Formula & Space group & Method & Result \\
\hline
ZrNi$_2$ & Cmcm & r2SCAN & cell volume (Z = 4) 169.9 Å³ \\
Y$_2$MgCu$_4$Ga$_3$ & P-4m2 & r2SCAN & cell volume 174.0 Å³; number of formula units Z 1 \\
KNH2 & P21/m & HSE06+D3 & cell volume 99.28 Å³; number of formula units Z 2 \\
Bi$_2$Rh & C2/m & r2SCAN+D3(BJ)-ATM & cell volume (Z = 2) 145.5 Å³ \\
Rb2U3O10 & I4/mmm & r2SCAN & cell volume 459.6 Å³; number of atoms in the cell 30 \\
chalcopyrite zinc tin nitride & - & LDA & cell volume (16 atoms) 210.5 Å³ \\
Ba$_2$TlBi$_2$ & Immm & r2SCAN & cell volume 399.5 Å³; number of atoms in the cell 10; volume per atom 39.95 Å³ \\
TaReTe4 & Amm2 & rev-vdW-DF2 & cell volume 312.8 Å³; number of formula units Z 2; volume per atom 26.07 Å³ \\
Ag$_2$Cu & P4/mmm & r2SCAN+SOC & cell volume (Z = 2) 92.07 Å³; volume per atom 15.34 Å³ \\
GaTe & R-3m & HSE06+D3(BJ) & cell volume (hexagonal axes, Z = 6) 346.4 Å³ \\
Mg4Hg2STe5 & P3m1 & PET-MAD-S 1.6 (machine-learned potential) & cell volume (Z = 1) 310.9 Å³ \\
La$_3$Ni$_3$Al & Cmcm & r2SCAN+rVV10 & cell volume 591.4 Å³; number of formula units Z 4 \\